First-principles data

orthorhombic YSi(010)/wurtzite-stannite Cu2CdSiS4(010) interface | r2SCAN+rVV10 | minimum distance across the interface d_min: 2.26 Å | dipole-induced potential shift at the interface: -1.64 eV
cubic YPd3(100)/trigonal CaZn2P2(0001) interface | r2SCAN+rVV10 | minimum distance across the interface d_min: 2.44 Å | dipole-induced potential shift at the interface: 0.447 eV